Calculated properties

Within r2SCAN meta-GGA, CSi5 in C222 is found to have a longest distance from Si to its first shell of neighbours of 2.340 Å.
Ba3Np2VO9 in Cc was studied in r2SCAN+U, where its net moment equals 0.1 μB/atom.